Computed values

## amorphous Fe83Ni7B10 alloy
r2SCAN meta-GGA results
remark: a learned potential made the glass
vibrational entropy at 300 K: 3.31 k_B per atom
energy of zero-point motion: 42.4 meV atom⁻¹